{"formula": "Fd-3m C(110) on P42/mnm RuO2(100), which rearranged", "xc": "r²SCAN+rVV10", "remark": "an idealized interface; this method failed its lab check", "inverse interface capacitance 1/Ci (ions frozen) [m²/F]": -3.9, "EOT adder in the frozen-ion approximation [Å]": -1.3}
{"formula": "film of Cm ScAl₃N₄(010) on Fm-3m Al(111)", "xc": "r²SCAN+rVV10", "remark": "an idealized interface; this method failed its lab check", "inverse interface capacitance 1/Ci (ions frozen) [m²/F]": -0.4, "EOT adder in the frozen-ion approximation [Å]": -0.2}